## a-Al0.64Zn0.36O1.32
r²SCAN+rVV10 results
remark: a learned potential made the glass; this method failed its lab check; its conductivities tend to be low
600 K thermal conductivity by the Allen-Feldman (AF) method: 1.21 W m⁻¹ K⁻¹

## Cs2CeI5Br (Cm)
DFT (PBEsol) results
theoretical band-gap energy: 0.8 eV

## YMg3Cu (I4mm)
r2SCAN meta-GGA results
Re εr at 633 nm wavelength: -6.1
ε″(633 nm): 15

## NaMg4V3O12 (I-42d)
r2SCAN meta-GGA results
remark: signs depend on the cell's orientation
electronic part of the linear electro-optic coefficient r41: 0.37 pm/V
electronic part of the linear electro-optic coefficient r63: 0.34 pm/V